Simulation summary

Task: estimate the spin-polarised G0W0@HSE06 (with r2SCAN+U's spin-orbit coupling added) result for Cu2 Ni1 O6 Si1 (space group R3) (start: HSE06).
Answer: Eg (HSE06+G0W0+SOC) 1.28 eV, CBM spin splitting (G0W0+SOC, HSE06 starting point) 4.01 eV and onset of unoccupied d states measured from EC (G0W0+SOC, HSE06 starting point) 0.00 eV